BeGeN2 [P21], Ga on Ge's site
functional: the study of a defect (r²SCAN, against HSE06's band edges, with one trapped carrier's self-interaction removed)
formation energy of the defect with the Fermi level at mid-gap, under growth conditions that favour it: 0.26 eV